Computed values

r2SCAN+rVV10 gives Rb2LiYCl6 (rubidium lithium yttrium chloride) in P21/c, monoclinic a formation enthalpy of -2.5 eV atom⁻¹.

r2SCAN+rVV10 gives the ZnPtF6 (01-12)/PtF4 (100) interface an ideal work of separation of 0.68 J m⁻², a shortest interatomic distance across the interface of 2.00 Å and an interface dipole of -2.66 eV.

r2SCAN shifted to the HSE06 gap + SOC gives Sr3PbH2 (strontium lead hydride) in Cmcm, orthorhombic a computed absorption onset relative to the band gap of 0.51 eV, a direct optical absorption onset E_onset at 10 μm⁻¹ of 1.20 eV, an absorption coefficient at 589 nm from direct transitions of 41 per μm and a theoretical maximum power conversion efficiency of a 0.5 μm thick solar cell from direct absorption of 3.6 %.

DFT-r2SCAN predicts that Pd3Sn2Te2 in P21/c has a zz component of the Sn electric-field-gradient tensor in its principal axis system of 23.1 ×10²¹ V/m², an asymmetry parameter of the electric field gradient at Sn of 0.33, a zz component of the Te electric-field-gradient tensor in its principal axis system of -13.2 ×10²¹ V/m² and an asymmetry parameter of the electric field gradient at Te of 0.59.

SevenNet-0 (machine-learned potential) gives ordered Ba0.5Sr1.5Zn in P4mm, tetragonal a frequency of the lowest Γ-point optical mode (negative values denote imaginary frequencies) of 24.24 1/cm.

DFT-r2SCAN predicts that P on Si's site in amorphous Si2N2O (mean over sites, Fermi level at the valence band's top, against black P and Si) (remark: the same calculation in HSE06 failed its lab check in oxides; a learned potential made the glass) has a ΔHf of the defect, charge state +1 of 0.97 eV, a ΔHf of the defect, charge state 0 of 3.52 eV and a ΔHf of the defect, charge state -1 of 5.68 eV.

DFT-HSE06 predicts that AsGa2InSb2 in P3m1, trigonal ((0001) biaxial strain, ε = -3.6%) has a computed VBM–CBM gap of 0.0 eV.

DFT-r2SCAN predicts that Sr3Zn2In4 intermetallic in C2/m, monoclinic has an elastic constant C46 of -5.2 GPa.

r2SCAN+rVV10 gives the PdSi (101)/GaAs (110) interface a shortest interatomic distance across the interface of 2.47 Å and an interface dipole of 0.05 eV.

DFT-PBEsol predicts that ordered Mg0.5Zn0.25Cd0.25Te in I-4, tetragonal has an electron band mass of 0.13 m_e.

r2SCAN+rVV10 gives Fm-3m ZrO2(111) on P-3m1 SnS2(0001) an ideal work of separation of 0.500 J m⁻², a shortest interatomic distance across the interface of 3.12 Å and an interface dipole of 0.589 eV.

DFT-r2SCAN predicts that S3Se4Y8Zn in R-3m, rhombohedral has a volume of 23 Å³/atom.

DFT-r2SCAN gives CrMn3Ga2C2 in P3m1 (remark: metallic, and in good metals electrons carry most of the heat) a Pugh's ratio B/G of 1.49, a longitudinal speed of sound of 6.22 km s⁻¹, a transverse elastic wave velocity vt of 3.70 km s⁻¹, a mean sound velocity vm of 4.09 km s⁻¹, a Debye temperature (ΘD) of 541 K and a κph,min of 1.5 W/m·K.

DFT-r2SCAN gives Co3Al3Si4 (cobalt aluminum silicide) in Im-3m, cubic a volume of 13 Å³/atom.

DFT-r2SCAN gives ScHf2In3 intermetallic in P4/mmm, tetragonal (remark: metallic, and in good metals electrons carry most of the heat) a Pugh's ratio B/G of 1.68, a longitudinal speed of sound of 4.20 km s⁻¹, a transverse elastic wave velocity vt of 2.42 km s⁻¹, a mean sound velocity vm of 2.69 km s⁻¹, a Debye temperature (ΘD) of 288 K and a κph,min of 0.65 W/m·K.

rVV10 gives Cl4MoOTl in C2, monoclinic ((100) biaxial strain, ε = -0.75%) a frequency of the lowest Γ-point optical mode (negative values denote imaginary frequencies) of 34.56 1/cm.

PBE0 predicts that a Si-on-Hf antisite in hafnon (hafnium orthosilicate) (remark: the host may rearrange around Si_Hf(+2)) has a (+2/+1) CTL above the VBM of 0.78 eV.

Experiment gives AsCu3S4 (Pmn21) a refractive index of 2.93 (enargite, middle principal value) and a refractive index of 3.12 (enargite, greatest principal value). r2SCAN shifted to the HSE06 gap gives enargite (AsCu3S4) a refractive index at 589 nm for light polarized along a of 3.39, a real part of the refractive index for E ∥ b at 589 nm of 3.10 and a refractive index along the c axis at 589 nm of 3.51.

r2SCAN with HSE06 band edges gives a Zn-on-Ba antisite in BaZn2O3 (barium zinc oxide) in Immm, orthorhombic (remark: further charges may be stable) a (0/-2) CTL above the VBM of 2.76 eV and a (0/-2) CTL below the CBM of 0.39 eV.

DFT-r2SCAN predicts that Co2GeLaN in Cmcm, orthorhombic has a net spin moment of 0.0 μB per atom.

rev-vdW-DF2 predicts that Hf2Se4SnTe2 in P3m1, trigonal has a volume of 28 Å³/atom.

Experiment gives KTeF5 (Pbcm) a density of 3.55 g/cm³ (pycnometry in perfluorotetralin). DFT-r2SCAN predicts that KTeF5 (potassium pentafluorotellurate(IV)) in Pbcm, orthorhombic has a shear modulus μ of 9.1 GPa, a Young's modulus (Y) of 22.8 GPa, a negative ratio of transverse to axial strain of 0.25, a volumetric mass density of 3.58 g/cm3, a hydrostatic bulk modulus of 15.1 GPa and a universal elastic anisotropy index of 0.95.

r2SCAN+U+rVV10 gives Ti2ICl5 in Amm2 an effective electron mass in the a direction of 4.1 m_e, a conduction-band effective mass along c of 11 m_e and a conduction-band effective mass along b of 26 m_e.

DFT-r2SCAN gives YCu3Au2 intermetallic in P6/mmm, hexagonal a shear modulus μ of 46.4 GPa, a Young's modulus (Y) of 124 GPa, a negative ratio of transverse to axial strain of 0.34, a volumetric mass density of 11.1 g/cm3, a hydrostatic bulk modulus of 129 GPa and a universal elastic anisotropy index of 0.15.

DFT-r2SCAN gives Ce8Re13B12 (cerium rhenium boride) in R-3m, rhombohedral a B–B nearest-neighbor distance of 1.83 Å, a dNN(Re–B) of 2.19 Å, a Re–Re nearest-neighbor distance of 2.50 Å and a dNN(Ce–B) of 2.80 Å.

DFT-HSE06 predicts that Cd2ClP3 in C2/c, monoclinic has an electronic contribution to the dielectric constant of 7.12, a refractive index n of 2.67, a Δn of 0.226, a reflectance R (hν < Eg) of 0.207 and a high-frequency polarizability α∞ of 21.7 Å³ per formula unit.

DFT-r2SCAN predicts that Sc2(SeO3)3 (scandium(III) selenite) in P63/m, hexagonal (remark: without LO-TO splitting) has a highest phonon wavenumber at q = 0 (without LO–TO splitting) of 946 1/cm.

DFT-r2SCAN predicts that W2RuIr in Pmma has a lightness (L*) of 81, a CIELAB a* of 0.00, a CIELAB yellow-blue coordinate b* of -3 and a C* (CIELAB color) of 3.

DFT-r2SCAN gives CrRh6Ga intermetallic in P4/mmm, tetragonal a volume of 14 Å³/atom.

r2SCAN+rVV10 gives La2PtSe in P63/mmc a mean La Bader volume of 22.8 Å^3, a mean Pt Bader volume of 33.5 Å^3 and a mean Se Bader volume of 34.7 Å^3.

DFT-HSE06 predicts that CsPbCo2Cl8 in R-3 has a maximum absolute site-projected moment within Co spheres of 2.63 μB, a maximum absolute site-projected moment within Pb spheres of 0.14 μB and a maximum absolute site-projected moment within Cl spheres of 0.13 μB.

DFT-r2SCAN gives Y3RhIn3Sn2 intermetallic in P-62m, hexagonal an ε2^inter(0.5 eV) of 15, an ε2^inter(0.75 eV) of 8.6, an ε2^inter(1 eV) of 15, an ε2^inter(1.25 eV) of 18, an ε2^inter(1.5 eV) of 29 and an ε2^inter(2 eV) of 19.